DFT results

When ScBi3As4O16 (P2, no. 3) is calculated with HSE06, the unit-cell volume (Z = 1) is 300.2 Å³.
When B2 OsSi is calculated with r²SCAN+rVV10, the volume of the unit cell is 25.16 Å³, the number of atoms in the cell is 2 and the volume per atom is 12.58 Å³.